formula	space group	system	theory	δIS (Eu, rel. to EuF₃) [mm/s]	electric quadrupole interaction parameter eQV_zz for europium [mm/s]	Vzz at the Eu nucleus [×10²¹ V/m²]	EFG asymmetry parameter η at the Eu site
Ba2Eu2BiSbO	I4mm	151Eu Mössbauer spectrum	r²SCAN+rVV10	-9.3	-24.21	-19.3	0.07
Eu₂UF₈	#139	Eu-151 Moessbauer spectrometry	r²SCAN	-10.6	6.19	4.92	0.00